{"formula": "Cs2PtF4Cl2", "sg": "I4/mmm", "case": "-2% uniaxial strain along [001]", "xc": "HSE", "computed E_gap [eV]": 3.53}
{"formula": "C8H4N8Tl2", "sg": "C2/c", "xc": "r²SCAN+rVV10", "distance between the nearest carbon and hydrogen atoms [angstrom]": 1.08, "closest N–N contact distance [angstrom]": 1.32, "distance between the nearest carbon and nitrogen atoms [angstrom]": 1.34, "closest C–C contact distance [angstrom]": 1.38, "distance between the nearest thallium and nitrogen atoms [angstrom]": 2.80}
{"formula": "LuHf2Pt3Sn2Bi", "sg": "Cmc2_1", "xc": "r²SCAN", "compression modulus [GPa]": 107}
{"formula": "AgAsSe2", "sg": "R-3m", "case": "holes", "xc": "r²SCAN + spin-orbit coupling", "remark": "The undoped crystal's own electrons and holes change the coefficient by 10 μV/K or more up to 10¹⁹ per cm³ at 300 K, up to 10²⁰ at 600 K and up to 10²⁰ at 900 K, and the second set's often at heavier doping and lower temperature too. Those values, of which some even have their sign reversed, hang on the gap, and on giving electrons and holes the same relaxation time. r2SCAN usually makes a gap too narrow. HSE06 gives these bands a gap of 0.36 eV", "600 K Seebeck coefficient when doped to 1e+18 carriers per cubic centimeter [μV K⁻¹]": -16, "600 K Seebeck coefficient when doped to 1e+19 carriers per cubic centimeter [μV K⁻¹]": 15, "600 K Seebeck coefficient when doped to 1e+20 carriers per cubic centimeter [μV K⁻¹]": 201, "600 K Seebeck coefficient when doped to 1e+21 carriers per cubic centimeter [μV K⁻¹]": 120}
{"formula": "K2MoI4Cl2", "sg": "C2/m", "xc": "r²SCAN+U+rVV10", "electron density-of-states effective mass [m0]": 1.3, "effective density of states in the conduction band at 300 K [per cm³]": 3.8e+19, "energy separation to the next conduction band of the same spin [eV]": 2.26, "energy of the opposite-spin conduction band minimum above the CBM [eV]": 1.63, "hole effective mass m_h* [m0]": 0.93, "effective hole mass for density of states calculations [m0]": 0.97}
{"formula": "NaLiTeSe3", "sg": "P2_1/m", "xc": "r²SCAN+rVV10", "Na-site V_zz [×10²¹ V/m²]": -0.22, "electric field gradient asymmetry η at the sodium nucleus": 0.84, "absolute value of the nuclear quadrupole coupling constant of sodium [MHz]": 0.566, "max. NQR freq. (Na) [MHz]": 0.315, "Li-site V_zz [×10²¹ V/m²]": 0.041, "electric field gradient asymmetry η at the lithium nucleus": 0.18}
{"formula": "Ti3SIBr6", "sg": "P3m1", "xc": "HSE", "magnitude of the largest Ti magnetic moment within atomic spheres [μ_B]": 0.84}
{"formula": "LaCuAl3", "sg": "I4mm", "xc": "r²SCAN", "heat of formation [eV per atom]": -0.51}